First-principles data

Fr2MnI2Cl4 in I4/mmm was studied in r²SCAN (remark: another spin order may be lower), where its total spin moment equals 3.00 μB/formula unit.

Within GGA-PBEsol, Cs2LiCoF6 in R-3m (remark: another spin order may be lower) is found to have a total spin moment of 4.0 μB/formula unit.

Within r2SCAN+rVV10, CdZnSi2As4 in I-4 is found to have a total spin moment of 0.00 μB/formula unit.

ZnAlON in Pmc21 was studied in r2SCAN+rVV10, where its total spin moment equals 0.00 μB/formula unit.

Within rev-vdW-DF2, LaTi2Al20 in Fd-3m is found to have a total spin moment of 0.00 μB/formula unit.

Ti2CBr2 in P-3m1 was studied in r2SCAN+rVV10, where its total spin moment equals 0.00 μB/formula unit.

Rb2CoO3 in Cmce was studied in HSE, where its total spin moment equals 0.00 μB/formula unit.

SmGa2 in P6/mmm was studied in r²SCAN (remark: 4f moments left out), where its total spin moment equals 0.00 μB/formula unit.

Within r²SCAN, TiNiSi-type MnCoSi is found to have a total spin moment of 3.96 μB/formula unit.

Within r²SCAN, IrPd4Pt19Cu8 in Cmmm is found to have a total spin moment of 0.00 μB/formula unit.

TaSe2 in P63/mmc was studied in vdW-DF-cx, where its total spin moment equals 0.00 μB/formula unit.

Within HSE, PrNiON in Pmmm (remark: another spin order may be lower) is found to have a total spin moment of 1.95 μB/formula unit.

Within LDA+U, EuAg2GaGe in I4mm (remark: another spin order may be lower) is found to have a total spin moment of 7.03 μB/formula unit.

LiMn4(PO4)3 in Pnma was studied in r2SCAN+U, where its total spin moment equals 0.00 μB/formula unit.

Within r2SCAN+rVV10, LaNbO2F4 in P63/m is found to have a total spin moment of 0.00 μB/formula unit.

Ag2GeTeO6 in R3 was studied in r²SCAN, where its total spin moment equals 0.00 μB/formula unit.

Within r2SCAN+U+rVV10, Mn(H2PO4)2 in C2/c is found to have a total spin moment of 0.00 μB/formula unit.

CaNi in R-3m was studied in r2SCAN+rVV10, where its total spin moment equals 0.11 μB/formula unit.

GaTi2SbO8 in P21/c was studied in r2SCANh, where its total spin moment equals 0.00 μB/formula unit.

Ca3BiI3 in Pm-3m was studied in GGA-PBE, where its total spin moment equals 0.00 μB/formula unit.

Ho3InN in Pm-3m was studied in r²SCAN (remark: 4f moments left out), where its total spin moment equals 0.00 μB/formula unit.

Ru4Pt3 in Pnma was studied in r²SCAN, where its total spin moment equals 0.00 μB/formula unit.

Within r2SCAN+U, K2Ni(NO3)4 in Cc is found to have a total spin moment of 2.00 μB/formula unit.

Ca2MnO3 in Immm was studied in PBEsol+SOC (remark: other calculations of this phase find no net moment), where its total spin moment equals 3.22 μB/formula unit.